Compound; Symmetry; Functional; Net magnetic moment [μB/formula unit]
orthorhombic lanthanum aluminum germanide La₃Al₂Ge₂; No. 71; r²SCAN; 0.00